Computed values

LiOsWO6 (R3)
functional: DFT-HSE06
unit cell volume (hexagonal axes, 27 atoms): 299.4 Å³
volume per atom: 11.09 Å³